r²SCAN+rVV10 shifted to the HSE06 gap predicts that NpP₂S₆ (space group P4₂/m, No. 84) has a refractive index at long wavelengths of 2.41, an electronic permittivity of 5.82, a refractive index at 589 nm of 2.71, a birefringence at long wavelengths of 0.230, a birefringence at 589 nm of 0.348 and an onset of direct absorption at 1 per μm of 1.97 eV.